DFT results

C5H11N13O7 (space group P-1) by r2SCAN+rVV10 -> conventional cell volume 635.0 Å³, number of formula units Z 2, volume per atom 8.820 Å³
ordered K0.5Li0.5YGeS3 (space group P21/m, #11) by r2SCAN+rVV10 -> conventional cell volume (24 atoms) 556.1 Å³
Ba2YCoO5 (space group P21, #4) by r2SCAN+U -> conventional cell volume 295.6 Å³, number of formula units Z 2
rhenium tetraboride (ReB4) (space group P63/mmc, #194) by PBE -> conventional cell volume 80.70 Å³, number of atoms in the cell 10, volume per atom 8.070 Å³
Hf5C4N (space group Immm, #71) by HSE06 -> conventional cell volume (Z = 2) 246.5 Å³, volume per atom 12.32 Å³
ZrAu2Zn (space group Fm-3m, #225) by PET-OMAD-S (machine-learned potential) -> conventional cell volume 277.5 Å³, number of atoms in the cell 16, volume per atom 17.34 Å³
K4Na2PAs (space group P-6m2) by HSE06 -> conventional cell volume (8 atoms) 252.6 Å³
silver aluminium oxide (AgAlO2) (space group P63/mmc, #194) by PBE -> conventional cell volume (Z = 2) 91.03 Å³
ZnTe (space group F-43m) by WC -> conventional cell volume (8 atoms) 231.8 Å³, volume per atom 28.98 Å³
Li2Ca5Sc4O10 (space group R-3m, #166) by r2SCAN -> conventional cell volume (hexagonal axes) 820.3 Å³, number of atoms in the cell 63
ScMg2Ni (space group Cmcm) by PBE -> conventional cell volume (Z = 4) 308.0 Å³
Ir2RhTe8 (space group P-1, #2) by PET-OMAD-S (machine-learned potential) -> conventional cell volume 265.0 Å³, number of formula units Z 1